First-principles data

crystal	symmetry	method	result
Bi3TiSbO9	P21	r2SCAN meta-GGA	magnitude of the Sb quadrupole coupling constant 109 MHz; Sb NQR frequency ν_NQR (highest line) 31.8 MHz
SrPdAs	No. 194	r2SCAN meta-GGA	magnitude of the As quadrupole coupling constant 89.2 MHz; As NQR frequency ν_NQR (highest line) 44.6 MHz
C20H14OS	No. 11	r2SCAN+rVV10	magnitude of the S quadrupole coupling constant 30.3 MHz; S NQR frequency ν_NQR (highest line) 17.0 MHz
SrHfCu10	No. 47	r2SCAN meta-GGA	magnitude of the Hf quadrupole coupling constant 1518 MHz; Hf NQR frequency ν_NQR (highest line) 317 MHz
AgMgCrCl6	No. 163	r2SCAN+U	magnitude of the Cl quadrupole coupling constant 21.7 MHz; Cl NQR frequency ν_NQR (highest line) 12.5 MHz
Zr4GaAlC2	No. 187	r2SCAN meta-GGA	magnitude of the Al quadrupole coupling constant 19.0 MHz; Al NQR frequency ν_NQR (highest line) 5.71 MHz; V_zz at the C nucleus 0.23 ×10²¹ V/m²; electric field gradient asymmetry η at the carbon nucleus 0.00
CsNaNpCl6	No. 163	r2SCAN+U	magnitude of the Na quadrupole coupling constant 0.319 MHz; Na NQR frequency ν_NQR (highest line) 0.160 MHz; V_zz at the Cl nucleus 4.97 ×10²¹ V/m²; electric field gradient asymmetry η at the chlorine nucleus 0.37; magnitude of the Cl quadrupole coupling constant 9.81 MHz; Cl NQR frequency ν_NQR (highest line) 5.02 MHz
La2Au4Ga3Al	No. 115	r2SCAN meta-GGA	magnitude of the Al quadrupole coupling constant 4.39 MHz; Al NQR frequency ν_NQR (highest line) 1.32 MHz
PuNi2GeH	Cmcm	r2SCAN meta-GGA	magnitude of the Ge quadrupole coupling constant 13.7 MHz; Ge NQR frequency ν_NQR (highest line) 2.29 MHz; V_zz at the H nucleus 0.67 ×10²¹ V/m²; electric field gradient asymmetry η at the hydrogen nucleus 0.07; magnitude of the H quadrupole coupling constant 0.046 MHz; H NQR frequency ν_NQR (highest line) 0.036 MHz
HoBi2O4Br	No. 123	r2SCAN meta-GGA	magnitude of the O quadrupole coupling constant 3.95 MHz; O NQR frequency ν_NQR (highest line) 1.06 MHz; V_zz at the Br nucleus 4.50 ×10²¹ V/m²; electric field gradient asymmetry η at the bromine nucleus 0.00; magnitude of the Br quadrupole coupling constant 33.6 MHz; Br NQR frequency ν_NQR (highest line) 16.8 MHz
Ba2SrUO6	P21/c	r2SCAN meta-GGA	magnitude of the Sr quadrupole coupling constant 12.5 MHz; Sr NQR frequency ν_NQR (highest line) 2.07 MHz; V_zz at the U nucleus 9.19 ×10²¹ V/m²; electric field gradient asymmetry η at the uranium nucleus 0.76
CoZn4	No. 87	r2SCAN meta-GGA	magnitude of the Zn quadrupole coupling constant 10.5 MHz; Zn NQR frequency ν_NQR (highest line) 2.83 MHz
Sc3RuRh2Al3	P-62m	r2SCAN meta-GGA	magnitude of the Ru quadrupole coupling constant 97.1 MHz; Ru NQR frequency ν_NQR (highest line) 29.1 MHz; V_zz at the Rh nucleus 8.54 ×10²¹ V/m²; electric field gradient asymmetry η at the rhodium nucleus 0.00; V_zz at the Al nucleus -1.46 ×10²¹ V/m²; electric field gradient asymmetry η at the aluminum nucleus 0.59
HfTi2C	No. 166	r2SCAN meta-GGA	magnitude of the Ti quadrupole coupling constant 1.41 MHz; Ti NQR frequency ν_NQR (highest line) 0.303 MHz; V_zz at the C nucleus 0.19 ×10²¹ V/m²; electric field gradient asymmetry η at the carbon nucleus 0.00
Sr2ZnBiSb	No. 11	r2SCAN+rVV10	magnitude of the Bi quadrupole coupling constant 285 MHz; Bi NQR frequency ν_NQR (highest line) 44.9 MHz; V_zz at the Sb nucleus 21.8 ×10²¹ V/m²; electric field gradient asymmetry η at the antimony nucleus 0.51; magnitude of the Sb quadrupole coupling constant 286 MHz; Sb NQR frequency ν_NQR (highest line) 82.0 MHz
C10H14ClNO3	No. 4	r2SCAN+rVV10	magnitude of the Cl quadrupole coupling constant 7.09 MHz; Cl NQR frequency ν_NQR (highest line) 3.90 MHz
C12H15ClO3S	C2	r2SCAN+rVV10	magnitude of the Cl quadrupole coupling constant 68.9 MHz; Cl NQR frequency ν_NQR (highest line) 34.5 MHz
Hf3Zr3FeSn2	No. 189	r2SCAN meta-GGA	magnitude of the Zr quadrupole coupling constant 19.9 MHz; Zr NQR frequency ν_NQR (highest line) 5.95 MHz; V_zz at the Fe nucleus 8.06 ×10²¹ V/m²; electric field gradient asymmetry η at the iron nucleus 0.00; V_zz at the Sn nucleus 17.0 ×10²¹ V/m²; electric field gradient asymmetry η at the tin nucleus 0.00
Ba2SrTe2	P4/mbm	r2SCAN+rVV10	magnitude of the Sr quadrupole coupling constant 38.8 MHz; Sr NQR frequency ν_NQR (highest line) 6.46 MHz; V_zz at the Te nucleus -4.88 ×10²¹ V/m²; electric field gradient asymmetry η at the tellurium nucleus 0.61
CsAuI2	No. 12	r2SCAN+rVV10	magnitude of the I quadrupole coupling constant 862 MHz; I NQR frequency ν_NQR (highest line) 258 MHz
BiNiSc2O6	No. 146	r2SCAN+U	magnitude of the Ni quadrupole coupling constant 1.47 MHz; Ni NQR frequency ν_NQR (highest line) 0.737 MHz
BiSbSe3	No. 62	r2SCAN+rVV10	magnitude of the Sb quadrupole coupling constant 192 MHz; Sb NQR frequency ν_NQR (highest line) 57.4 MHz
CoTcO4Br	No. 2	r2SCAN+U+rVV10	magnitude of the Tc quadrupole coupling constant 9.23 MHz; Tc NQR frequency ν_NQR (highest line) 1.50 MHz; V_zz at the Br nucleus -15.4 ×10²¹ V/m²; electric field gradient asymmetry η at the bromine nucleus 0.64; magnitude of the Br quadrupole coupling constant 115 MHz; Br NQR frequency ν_NQR (highest line) 61.2 MHz
NaCuIn2Te4	No. 82	r2SCAN+rVV10	magnitude of the Cu quadrupole coupling constant 6.59 MHz; Cu NQR frequency ν_NQR (highest line) 3.30 MHz; V_zz at the Te nucleus -38.4 ×10²¹ V/m²; electric field gradient asymmetry η at the tellurium nucleus 0.49